Simulation summary

Q: What does r2SCAN give for FeIrAs₆ (C2/m, monoclinic)?
A: The unit cell volume (Z = 4) is 596.2 Å³ and the volume per atom is 18.63 Å³.

Task: estimate the HSEsol result for MgAl₂Si₂C₄ (P2₁/c, monoclinic).
Answer: unit cell volume 385.2 Å³, number of atoms in the cell 36 and volume per atom 10.70 Å³

Q: What does r2SCAN+D3(BJ) give for beta-V2O5 (P21/m)?
A: The unit cell volume (14 atoms) is 156.4 Å³.

Q: What does rVV10 give for YZnSbS (R-3m, rhombohedral)?
A: The unit cell volume (hexagonal axes) is 608.1 Å³, the number of formula units Z is 6 and the volume per atom is 25.34 Å³.